r2SCAN+U predicts that orthorhombic Rb<sub>2</sub>KFeF<sub>5</sub> (space group Pccn) has a unit cell volume of 697.7 Å³ and a number of atoms in the cell of 36.

r2SCAN predicts that orthorhombic TiSn<sub>2</sub> (space group Fddd) has a unit cell volume (24 atoms) of 501.8 Å³ and a volume per atom of 20.91 Å³.

PBE gives rhombohedral Co<sub>3</sub>Au<sub>3</sub>O<sub>8</sub> (space group R32) (remark: doubtful) a unit cell volume (hexagonal axes, 42 atoms) of 514.6 Å³.

PET-OMat-S (machine-learned potential) gives rhombohedral Sc<sub>2</sub>InAlN<sub>4</sub> (space group R-3m) a unit cell volume (hexagonal axes, 24 atoms) of 267.2 Å³.